Calculated properties

DFT (r2SCAN) predicts that WPt5 [P4/mmm] has a unit cell volume of 92.20 Å³ and a number of formula units Z of 1. optB88-vdW predicts that tetragonal ordered Mg₀.₅Zn₀.₅Se [P4/mmm] has a unit cell volume of 82.17 Å³ and a number of atoms in the cell of 4. DFT (r2SCAN) predicts that orthorhombic Hf-Pt-Cu-Zn compound Hf₂Pt₂CuZn [Ibam] has a unit cell volume (24 atoms) of 406.8 Å³. PET-OMAD-S+D3(BJ) (machine-learned potential) gives InTe [P63/mmc] a unit cell volume of 263.2 Å³ and a number of atoms in the cell of 8.